formula & symmetry & system & method & result & observed \\
\hline
GeAs2O7 & P6_3/m & - & HSE06+BSE & binding energy of the lowest direct exciton 0.661 eV; refractive index at 589 nm with excitons 1.833 & - \\
hexagonal BN & - & +1.5% shear strain between [1-100] and [0001] & HSE06+BSE & binding energy of the lowest direct exciton 0.852 eV; energy of the lowest bright exciton 5.221 eV; refractive index at 589 nm with excitons 2.183 & unstrained BN (hBN, P63/mmc): exciton binding energy = 149 meV (single crystal, optical absorption and cathodoluminescence); unstrained BN (hexagonal (graphite-like), P63/mmc): refractive index = 1.8 (300 K, infrared) \\
ZrO2 & P42/nmc & - & HSE06+BSE & binding energy of the lowest direct exciton 0.446 eV; energy of the lowest bright exciton 5.378 eV; refractive index at 589 nm with excitons 2.254 & ZrO2 (tetragonal, P42/nmc): refractive index = 2.05 (film, visible region, approximate) \\
C6H6N4O2 & P-1 & - & HSE06+BSE & binding energy of the lowest direct exciton 2.276 eV; energy of the lowest bright exciton 2.996 eV & - \\
BiScCa2O6 & Fm-3m & - & G0W0+BSE & binding energy of the lowest direct exciton 0.619 eV; refractive index at 589 nm with excitons 2.059 & - \\
VInO4 & Cmcm & +1.5% biaxial strain in the (100) plane & HSE06+BSE & binding energy of the lowest direct exciton 1.098 eV; energy of the lowest bright exciton 3.785 eV; refractive index at 589 nm with excitons 2.094 & - \\
C2H4N2Te2 & P2_1/c & - & G0W0+BSE & binding energy of the lowest direct exciton 0.585 eV & - \\
BiScRa2O6 & Fm-3m & - & HSE06+BSE & binding energy of the lowest direct exciton 0.580 eV; refractive index at 589 nm with excitons 2.341 & - \\
Mg6TiSe8 & Fm-3m & - & HSE06+BSE & binding energy of the lowest direct exciton 0.421 eV; energy of the lowest bright exciton 1.626 eV; onset of strong absorption (10 per μm) 1.522 eV & - \\
K2HSCl & P2_1/m & - & HSE06+BSE & binding energy of the lowest direct exciton 1.198 eV; energy of the lowest bright exciton 3.460 eV; refractive index at 589 nm with excitons 1.814 & - \\
PbInScBr6 & P312 & - & HSE06+BSE & binding energy of the lowest direct exciton 0.680 eV; energy of the lowest bright exciton 3.083 eV; refractive index at 589 nm with excitons 2.365 & - \\
CSe2 & Pnma & - & G0W0+BSE & binding energy of the lowest direct exciton 1.435 eV; energy of the lowest bright exciton 3.117 eV; refractive index at 589 nm with excitons 2.138 & - \\